With PBEsol+DMFT at 600 K with J = 0.7 eV and a fixed double counting, paramagnetic, we obtain for TiMnSi (Pnma) (j: 0.7, double counting: fixed, bands: pbesol, kelvin: 600) a paramagnet's gap by DMFT of 0.0 eV, a mass enhancement by DMFT of 3.01, an electronic heat capacity coefficient γ by DMFT, per formula unit of 33.9 mJ/(mol K²), a paramagnet's largest lasting local moment along one axis by DMFT of 1.50 μB and a largest instantaneous local moment along one axis by DMFT of 2.39 μB.
Calculations on hexagonal Co2Ga3Y (#191) (double counting: fixed, bands: r2scan, kelvin: 600) with r2SCAN+DMFT at 600 K with a fixed double counting, paramagnetic yield a paramagnet's gap by DMFT of 0.0 eV, a mass enhancement by DMFT of 1.34, an electronic heat capacity coefficient γ by DMFT, per formula unit of 17.7 mJ/(mol K²), a paramagnet's largest lasting local moment along one axis by DMFT of 0.23 μB and a largest instantaneous local moment along one axis by DMFT of 1.39 μB.